First-principles data

Compound & Symmetry & Case & Functional & Remark & Result \\
\hline
Ba2SiSe2S2 & P2_1/m & - & r2SCAN+rVV10 and r2SCAN & - & hole Frohlich coupling 3.51; hole polaron binding 83 meV; mean longitudinal polar phonon 22 meV \\
hexagonal Mg(0001) deposited on tetragonal Mo5Si3(101) & - & - & r2SCAN+rVV10 & - & work of separation 2.42 J/m²; shortest distance across 2.63 Å; contact potential -0.649 eV \\
Rb3AuPb4 & Pmmn & - & r2SCAN + SOC & - & valence spin splitting 0.00 meV; valence spin splitting coefficient α 0.00 eV Å; conduction spin splitting 0.00 meV; conduction spin splitting coefficient α 0.00 eV Å \\
Zr5Sn3Se & P6_3/mcm & - & r²SCAN & - & states at Fermi level with spin-orbit coupling 0.35 per eV per atom \\
Rb2SnSbH & P2_1/m & - & r2SCAN+rVV10 & without LO-TO splitting & highest zone-center phonon 1436 cm⁻¹ \\
layered hexagonal MgMoN2(10-10)/rhombohedral CuRhO2(11-20) heterostructure & - & - & r2SCAN+rVV10 with HSE06 band edges & - & valence offset (film less substrate) 0.981 eV; conduction offset (film less substrate) -0.0311 eV \\
γ''-NbNi3 & I4/mmm & +1% uniaxial strain along [110] & HSE & - & lowest optical phonon at the zone centre (negative if imaginary) 184.7 cm⁻¹ \\
Bi4Te5Se & C2/m & - & HSE06 + SOC & - & undoped conductivity over relaxation time (third, 300 K) 2.7 ×10¹⁸ per Ω m s; undoped conductivity over relaxation time (third, 600 K) 3.4 ×10¹⁸ per Ω m s; undoped conductivity over relaxation time (third, 900 K) 4.4 ×10¹⁸ per Ω m s \\